Computed values

chalcopyrite MgGeP2 by DFT-PBEsol => volume of the unit cell (Z = 4) 350.6 Å³, volume per atom 21.91 Å³
PdSbTe (P3m1) by DFT-r2SCAN => volume of the unit cell (3 atoms) 73.95 Å³
PbRuO3 (P2_1/m) by MACE-MPA-0 (machine-learned potential) (remark: doubtful: it relaxed to a cell whose proportions differ from the given one's by over 8%) => volume of the unit cell (10 atoms) 138.5 Å³, volume per atom 13.85 Å³
Cu2WS4 (P-42c) by r2SCAN+rVV10 => volume of the unit cell (Z = 2) 307.7 Å³, volume per atom 21.98 Å³
Ir6PtB3 (R3m) by DFT-PBEsol => volume of the unit cell (hexagonal axes) 360.3 Å³, number of formula units Z 3
Nb2Rh6B (Fm-3m) by DFT-r2SCAN => volume of the unit cell (36 atoms) 495.4 Å³
PtAuCuIn (I-4m2) by PET-OMat-S (machine-learned potential) => volume of the unit cell 132.1 Å³, number of atoms in the cell 8, volume per atom 16.51 Å³
Ti3AlC2 (P63/mmc) by SevenNet-l3i5 (machine-learned potential) => volume of the unit cell (Z = 2) 153.6 Å³